{"formula": "wurtz-stannite Ag₂CdGeS₄", "case": "Cd on the Ge site", "xc": "r2SCAN with HSE06 band edges", "unpaired electron count at charge 0": 0.00, "unpaired electron count at charge -1": 1, "unpaired electron count at charge -2": 0.00}
{"formula": "(100)-oriented Al₄B₂CoO₁₀ surface", "sg": "P2₁/c, no. 14", "case": "terminated by a half layer of Co, with O beneath, from the bulk band edges", "xc": "r2SCAN+U", "surface EA [eV]": 2.01}
{"formula": "Ba₂Ga₃SiZn₄", "sg": "P4̄m2, no. 115", "xc": "r²SCAN", "imaginary part of the interband dielectric function at 0.5 eV": 68, "imaginary part of the interband dielectric function at 0.75 eV": 38, "imaginary part of the interband dielectric function at 1 eV": 25, "imaginary part of the interband dielectric function at 1.25 eV": 17, "imaginary part of the interband dielectric function at 1.5 eV": 18, "imaginary part of the interband dielectric function at 2 eV": 18}
{"formula": "CdI2-type hafnium disulphide", "case": "Cl atom occupying a S lattice site, in the growth regime where the defect forms most readily", "xc": "r2SCAN+rVV10 with HSE06 band edges", "remark": "further charges may be stable", "E_form (E_F at midgap) [eV]": -0.47}
{"formula": "CuMg₁₄Zr", "sg": "Amm2, no. 38", "xc": "r²SCAN", "zirconium 4d density of states at the Fermi energy per eV per zirconium atom": 1.87, "copper 3d density of states at the Fermi energy per eV per copper atom": 0.11}
{"formula": "AgAu₂Sc₃", "sg": "P4/mmm, no. 123", "xc": "r²SCAN", "unscreened intraband plasma energy [eV]": 5.38, "minimum principal-axis bare plasma energy ħω_p,min [eV]": 4.94, "lowest-energy plasmon [eV]": 11.68, "−ε_1/ε_2 at 633 nm": 0.53, "absorptance averaged over the solar spectrum in the opaque limit [%]": 41, "luminous transmittance of a 10 nm thick film [%]": 59}
{"formula": "AgFeO₄", "sg": "P1̄, no. 2", "case": "300 K", "xc": "r2SCAN+U", "third-order anharmonic force in classically sampled thermal configurations as a percent of the harmonic force": 18, "four-phonon scattering as a percentage of all scattering of heat-carrying phonons": 22, "percentage contribution of tunneling to thermal conductivity": 8}
{"formula": "Al₄Mo₁₁Nb", "sg": "Amm2, no. 38", "case": "neutral Mo-site vacancy (site 5 of 6), periodic cell with 32 atoms", "xc": "HSE", "density of states within about 0.4 eV of the Fermi energy [states/eV per atom]": 0.414}
{"formula": "SrCaAuSn", "sg": "F-43m", "case": "119Sn Mössbauer spectrum", "xc": "r²SCAN", "Sn isomer shift relative to CaSnO₃ or SnO₂ [mm/s]": 2.13, "Sn quadrupole splitting [mm/s]": 0.00}
{"formula": "Mg3AuZn", "sg": "Imma", "xc": "r²SCAN", "imaginary part of the interband dielectric function at 3 eV": 7.5, "imaginary part of the interband dielectric function at 5 eV": 2.3}
{"formula": "Ta2NiPt", "sg": "P4mm", "xc": "r²SCAN", "incompressibility [GPa]": 240}
{"formula": "Mg2Ru5B4", "sg": "Pbam", "xc": "GGA-PBEsol", "energy below which phonons contribute half of the electrical resistivity at 77 K [meV]": 18}